Computed values

(NO2)AsF6 in C2/m / r2SCAN+rVV10 / b-axis hole effective mass: 7.1 m_e / hole effective mass at 14° from the c axis: 8.6 m_e / hole effective mass at 14° from the a* axis: 14 m_e
CuMgPu2O8 in Cmmm / r2SCAN / hole effective mass along the c axis: 0.85 m_e / a-axis hole mass m_h,a: 9.5 m_e / b-axis hole effective mass: 10 m_e
RbCuTiS3 in P2_1/m / r2SCAN / b-axis hole effective mass: 0.48 m_e / m*_h (∥ [101]): 1.3 m_e
C6H6ClN3 in P2_1/c / r2SCAN+rVV10 / m_h* (10° from a): 1.7 m_e / effective mass of holes at 10° to the ab-plane normal: 3.1 m_e / b-axis hole effective mass: 22 m_e
Zn3MnS4 in Pmn2_1 / r2SCAN / b-axis hole effective mass: 1.7 m_e / hole effective mass along the c axis: 2.8 m_e / a-axis hole mass m_h,a: 3.4 m_e
ZnN4H8Te in P2_1 / r2SCAN+rVV10 / b-axis hole effective mass: 3.4 m_e / effective mass of holes at an angle of 14° to [101]: 6.9 m_e / effective mass of holes at an angle of 15° to [10−1]: 7.4 m_e
C4H12CoN2O6S2 in P2_1/c / r2SCAN+rVV10 / a-axis hole mass m_h,a: 6.3 m_e
MnSbS2Br in C2/m / r2SCAN+rVV10 / hole effective mass at 2° from the a* axis: 0.54 m_e / b-axis hole effective mass: 0.70 m_e / hole effective mass at 2° from the c axis: 4.6 m_e
NaGdMgWO6 in P2_1 / r2SCAN / b-axis hole effective mass: 5.1 m_e / hole effective mass at 3° from the a* axis: 5.6 m_e / hole effective mass at 3° from the c axis: 32 m_e
ZrNbO4 in C2/m / r2SCAN / hole effective mass along the c axis: 1.0 m_e / m_h* normal to the bc plane: 7.6 m_e / b-axis hole effective mass: 24 m_e
Cs(NH3)2Cl in C2/c / r2SCAN+rVV10 / hole effective mass at 7° from the c axis: 6.6 m_e / b-axis hole effective mass: 11 m_e / hole effective mass at 7° from the a* axis: 14 m_e
paraelectric Sn2P2S6 / r2SCAN / effective mass of holes at 18° to the ab-plane normal: 0.52 m_e / b-axis hole effective mass: 0.92 m_e / m_h* (18° from a): 3.2 m_e
Na8Sb2Po in Immm / r2SCAN+rVV10 / a-axis hole mass m_h,a: 0.28 m_e / b-axis hole effective mass: 1.6 m_e / hole effective mass along the c axis: 9.0 m_e
Cu2ZnB2O6 in P2_1/c / r2SCAN / b-axis hole effective mass: 2.0 m_e / hole effective mass at 13° from the a* axis: 43 m_e
AgTaO(SeO3)2 in Cmcm / r2SCAN+rVV10 / b-axis hole effective mass: 4.6 m_e / hole effective mass along the c axis: 5.2 m_e
Na2ZnHf2Se6 in C2/m / r2SCAN+rVV10 / b-axis hole effective mass: 0.50 m_e / a-axis hole mass m_h,a: 0.50 m_e / hole effective mass perpendicular to the ab plane: 9.2 m_e